First-principles data

TiAuIn₂ (P4/mmm, tetragonal) | DFT (LDA) | volume of the unit cell 72.79 Å³ | number of atoms in the cell 4 | volume per atom 18.20 Å³
antiperovskite Ca₃PbO | DFT-PBEsol | conventional cell volume 110.9 Å³ | number of formula units Z 1
Pb₄ZnS₂Te₃ (R3m, rhombohedral) | DFT-PBEsol | volume of the conventional unit cell (hexagonal axes, 30 atoms) 1082 Å³ | volume per atom 36.06 Å³
ordered Cu₃In₀.₅Al₀.₅ (P-6m2, hexagonal) | rMS-RPBEl | unit cell volume (8 atoms) 104.2 Å³